Simulation summary

[r2SCAN+U] K2NiF4-type Sr2CoO4: interband ε2 (0.5 eV) = 2.9, interband ε2 (0.75 eV) = 1.4, interband ε2 (1 eV) = 1.4, interband ε2 (1.25 eV) = 0.94, interband ε2 (1.5 eV) = 2.1, interband ε2 (2 eV) = 6.0
[DFT-r2SCAN] hexagonal Nb2GeB in P63/mmc: interband ε2 (0.5 eV) = 21, interband ε2 (0.75 eV) = 20, interband ε2 (1 eV) = 18, interband ε2 (1.25 eV) = 19, interband ε2 (1.5 eV) = 20, interband ε2 (2 eV) = 17